Computed values

rVV10+SOC gives manganese ditelluride [No. 164] a total spin moment of 3.09 μB per formula unit. PBEsol predicts that intermetallic FePtPdNi [No. 25] (remark: another spin order may be lower) has a net magnetic moment of 4.66 μB per formula unit. r²SCAN+U gives manganese(II) orthogermanate [No. 62] a magnetic moment of 0.00 μB per formula unit. r²SCAN+rVV10 gives CrTlP₂Se₇ [No. 5] a magnetic moment per formula unit of 0.00 μB. PBE+D3(BJ) predicts that nickel osmium chloride (NiOsCl₆) [No. 5] has a magnetic moment of 0.00 μB per formula unit. r²SCAN gives zirconium titanium nitride (ZrTi₃N₄) [No. 65] a net moment per formula unit of 0.00 μB. r²SCAN predicts that intermetallic Fe₇Ga₃ [No. 12] has a net magnetic moment of 17.72 μB per formula unit. HSE06 gives lithium metaniobate [No. 146] a net magnetic moment of 0.00 μB per formula unit. r²SCAN gives PIN [No. 146] a total magnetization of 0.00 μB per formula unit. HSE06 gives alpha-Zn3(PO4)2 [C2/c] a net magnetic moment of 0.00 μB per formula unit. r²SCAN+rVV10 gives Zn3WO6 [I-42m] a total spin moment of 0.00 μB per formula unit. r²SCAN gives barium silver manganese oxide (BaAg₂MnO₆) [No. 11] a net magnetic moment of 0.00 μB per formula unit.